## Ba3Cu4Si4 (space group C2/m, no. 12)
r²SCAN results
elastic tensor component C11: 110 GPa
elastic tensor component C12: 38.6 GPa
elastic tensor component C13: 33.5 GPa
elastic tensor component C22: 119 GPa
elastic tensor component C23: 40.2 GPa
elastic tensor component C33: 32.6 GPa

## Li2Ca2Si5O13 (space group P-1, no. 2)
r²SCAN results
εs: 7.1

## ordered Rb1.5K0.5O3 (space group C2/c, no. 15)
r²SCAN results
electron occupation of the 4p subshell per rubidium atom: 6.0
barycentre of the filled part of the Rb 4p band referenced to the Fermi energy: -11.23 eV
electron occupation of the 3p subshell per potassium atom: 6.0
barycentre of the filled part of the K 3p band referenced to the Fermi energy: -13.92 eV
electron occupation of the 2p subshell per oxygen atom: 4.4
barycentre of the filled part of the O 2p band referenced to the Fermi energy: -4.11 eV

## Ru2Ir (space group Pnma, no. 62), 99Ru Mössbauer parameters
r²SCAN results
mean isomer shift δ with respect to metallic ruthenium: -0.07 mm/s

## VCu3 (space group Pm-3m, no. 221)
SOGGA results
bulk modulus B0: 157 GPa

## TlBiTe2 (space group R-3m, no. 166), thallium vacancy
r2SCAN+rVV10 with HSE06 band edges results
acceptor level (0/−) above Ev: 0.00 eV
acceptor level (0/−) below Ec: 0.67 eV

## Na4TeO5 (space group P-1)
DD-RSH-CAM with spin-orbit coupling results
calculated excess of the smallest direct bandgap over the fundamental bandgap at the DD-RSH-CAM level: 0.13 eV

## SrGeOS (space group Pbcm, no. 57)
r²SCAN results
hull distance: 105 meV atom⁻¹
crystal binding energy relative to isolated atoms: 4.71 eV per atom
volumetric mass density: 3.97 g/cm³